Simulation summary

When AlPt2CaSi [No. 129] is calculated with HSE06, the density of states within about 0.4 eV of the Fermi level is 0.450 states/eV per atom.
We ran HSE12 on neutral V_{Ru} (site 4 of 4) in Al8CuCoRu6 [No. 123] (32-site supercell) (remark: doubtful) and found that its density of states within about 0.4 eV of the Fermi level is 0.255 states/eV per atom.
We ran PBEsol on Mn4V3Ti [No. 47] and found that its density of states within about 0.4 eV of the Fermi level is 0.585 states/eV per atom, its spin polarisation near the Fermi level is -9.02 % and its largest spin moment on one atom is 0.244 μB.
When FeMn3BC3 [No. 6] is calculated with PBEsol, the density of states within about 0.4 eV of the Fermi level is 0.612 states/eV per atom, the spin polarisation near the Fermi level is 4.91 %, the shear modulus (Hill average) is 104.0 GPa, the Young's modulus (Hill average) is 270.2 GPa, the highest zone-centre vibration of the computed cell is 753.9 cm⁻¹ and the largest spin moment on one atom is 1.785 μB.
When GeSi8C3 [No. 156] is calculated with LDA, the density of states within about 0.4 eV of the Fermi level is 0.190 states/eV per atom.
When neutral Y_{Mg} (site 1 of 2) in YMg6Ca [No. 187] (48-site supercell) is calculated with HSE06, the density of states within about 0.4 eV of the Fermi level is 0.573 states/eV per atom.
We ran HSE06 on Be_{Si} in CrB-type ScSi (x_Be = 3.12%) and found that its density of states within about 0.4 eV of the Fermi level is 0.397 states/eV per atom.
We ran MS-PBEl on Ag_{Au} in AlAu [No. 62] (x_Ag = 25%) (remark: doubtful: the cells may differ in a second way, such as a distortion that only some of them made, so their differences needn't come from the stated change) and found that its density of states within about 0.4 eV of the Fermi level is 0.219 states/eV per atom.